Compound  Symmetry  Functional  Result
manganous phosphate (Mn₃(PO₄)₂)  P2₁/c  r2SCAN+U and HSE06  static dielectric constant 10.2
D022 NbGa₃  -  r²SCAN  highest phonon energy 34 meV